DFT results

Task: estimate the DFT (PBEsol) result for CaAsP$_2$ (P$\bar{1}$, no. 2) (remark: doubtful: it relaxed to a cell whose proportions differ from the given one's by over 8%).
Answer: volume of the conventional unit cell (Z = 2) 166.4 Å³

Task: estimate the r2SCAN meta-GGA result for InB$_5$O$_8$(OH)$_2$ (C2, no. 5).
Answer: volume of the conventional unit cell 286.6 Å³, number of atoms in the cell 36 and volume per atom 7.960 Å³

Q: What does DFT (PBEsol) give for GaAlP$_2$ (P3m1, no. 156)?
A: The cell volume is 81.14 Å³ and the number of formula units Z is 1.

Task: estimate the DFT (PBEsol) result for VW$_3$C$_2$N$_2$ (P3m1, no. 156).
Answer: unit-cell volume (8 atoms) 78.36 Å³

Task: estimate the PET-OMat-S (machine-learned potential) result for BST50 (BaSrTi$_2$O$_6$) (I4mm, no. 107).
Answer: unit-cell volume 258.4 Å³ and number of atoms in the cell 20

Task: estimate the r2SCAN meta-GGA result for NiPd$_2$ZnAl$_2$ (Pmc2$_1$, no. 26).
Answer: cell volume 159.8 Å³, number of formula units Z 2 and volume per atom 13.32 Å³

Q: What does PET-MAD-S 1.6 (machine-learned potential) give for Mg$_2$ZnHgTe$_4$ (Amm2, no. 38)?
A: The unit cell volume is 1048 Å³ and the number of formula units Z is 4.

Task: estimate the optB86b-vdW result for Li2TaN2F (P-3m1).
Answer: unit cell volume 59.46 Å³, number of formula units Z 1 and volume per atom 9.910 Å³

Task: estimate the r2SCAN meta-GGA result for K$_4$AuICl$_2$ (P2/m, no. 10).
Answer: volume of the unit cell (8 atoms) 286.5 Å³

Q: What does r2SCAN meta-GGA give for ScRh$_6$SiP$_3$ (P$\bar{6}$, no. 174)?
A: The unit cell volume (11 atoms) is 154.3 Å³ and the volume per atom is 14.03 Å³.

Task: estimate the DFT (PBEsol) result for SrCd$_2$N$_2$ (P$\bar{3}$m1, no. 164).
Answer: cell volume V (5 atoms) 81.38 Å³

Task: estimate the r2SCAN meta-GGA result for V$_2$CoPt (P4/mmm, no. 123).
Answer: conventional cell volume 51.52 Å³ and number of formula units Z 1

Q: What does HSE06+D3 give for In$_2$Al$_3$BiSb$_4$ (R3m, no. 160)?
A: The volume of the unit cell (hexagonal axes, 30 atoms) is 918.6 Å³.

Task: estimate the r²SCAN+rVV10 result for In(OH)$_3$·H$_2$O (Pc, no. 7).
Answer: cell volume V 154.8 Å³ and number of formula units Z 2

Task: estimate the r2SCAN meta-GGA result for CaPd$_3$Ge$_2$ (C2/m, no. 12).
Answer: unit cell volume 638.6 Å³ and number of formula units Z 6

Task: estimate the LAK result for Sc$_2$BN$_3$ (P3m1, no. 156).
Answer: unit-cell volume 147.5 Å³, number of atoms in the cell 12 and volume per atom 12.29 Å³

Q: What does r2SCAN meta-GGA give for Tm$_6$BiO$_{12}$ (R$\bar{3}$, no. 148)?
A: The unit cell volume (hexagonal axes, 57 atoms) is 753.0 Å³.

Task: estimate the r2SCAN meta-GGA result for Ba$_2$MnReO$_6$ (R$\bar{3}$m, no. 166).
Answer: cell volume V (hexagonal axes, Z = 6) 832.2 Å³

Task: estimate the CHGNet 0.3.0+D3(BJ) (machine-learned potential) result for WSeTe (P6$_3$mc, no. 186).
Answer: unit cell volume 133.4 Å³, number of formula units Z 2 and volume per atom 22.23 Å³

Q: What does DFT (PBEsol) give for AlB$_2$P$_2$As (C2, no. 5)?
A: The unit cell volume (Z = 4) is 354.6 Å³.

Q: What does DFT-LDA give for Sc3Sn (Pm-3m)?
A: The conventional cell volume (Z = 1) is 84.12 Å³.

Task: estimate the DFT-LDA result for scandium triiodide (ScI$_3$) (R$\bar{3}$, no. 148).
Answer: cell volume V (hexagonal axes, 24 atoms) 834.0 Å³ and volume per atom 34.75 Å³

Task: estimate the RPBE result for silicon carbide (SiC) (P$\bar{6}$m2, no. 187).
Answer: unit-cell volume (2 atoms) 18.71 Å³

Q: What does r²SCAN+rVV10 give for YAgTe$_2$ (P3m1, no. 156)?
A: The volume of the unit cell is 125.3 Å³, the number of atoms in the cell is 4 and the volume per atom is 31.32 Å³.

Q: What does r2SCAN meta-GGA give for V$_5$Ru (P4/mmm, no. 123)?
A: The unit cell volume (6 atoms) is 79.35 Å³.

Task: estimate the PET-OMat-S (machine-learned potential) result for BaCaH$_4$ (Pmn2$_1$, no. 31).
Answer: cell volume (12 atoms) 184.6 Å³ and volume per atom 15.39 Å³

Q: What does DFT (PBEsol) give for La$_3$CuAl$_3$Ge$_2$ (P$\bar{6}$2m, no. 189)?
A: The volume of the conventional unit cell is 196.6 Å³ and the number of atoms in the cell is 9.

Q: What does r2SCAN meta-GGA give for gamma′-vanadia (Pnma, no. 62)?
A: The unit cell volume is 378.0 Å³ and the number of formula units Z is 4.

Q: What does PBE+U give for Li$_6$NiOF$_6$ (I4/mmm, no. 139)?
A: The cell volume V is 240.5 Å³ and the number of formula units Z is 2.

Task: estimate the PET-OMat-S (machine-learned potential) result for Ba$_2$BiInS$_5$ (Cmc2$_1$, no. 36).
Answer: volume of the unit cell (Z = 4) 1019 Å³

Task: estimate the r2SCAN meta-GGA result for La2Ga2Sn3 (C2/m).
Answer: unit cell volume 770.8 Å³ and number of atoms in the cell 28

Task: estimate the r²SCAN+U result for CoHfF$_6$ (P$\bar{1}$, no. 2).
Answer: unit cell volume (8 atoms) 117.7 Å³